Sc4Pt3Ga [R-3m]
functional: r2SCAN meta-GGA
elastic constant (C11): 199 GPa
elastic constant (C12): 106 GPa
elastic constant (C13): 91.4 GPa
elastic constant (C33): 198 GPa
elastic constant (C44): 31.9 GPa
elastic constant (C14): -7.6 GPa

CsCrF4 [P-62m]
functional: r2SCAN+U
mean electron mass: 1.70 m_e

HfTi4In5 [P4/mmm]
functional: r2SCAN meta-GGA
nearest neighbours (Hf–Hf): 3.01 Å
nearest neighbours (In–In): 3.01 Å
nearest neighbours (Ti–Ti): 3.01 Å

Sr2LaPd4Ge4 [Immm]
functional: r2SCAN meta-GGA
remark: metallic, and in good metals electrons carry most of the heat
bulk over shear modulus: 2.57
longitudinal sound speed: 4.27 km/s
transverse sound speed: 2.16 km/s
mean sound speed: 2.42 km/s
Debye temperature: 259 K
minimum lattice thermal conductivity: 0.61 W/(m K)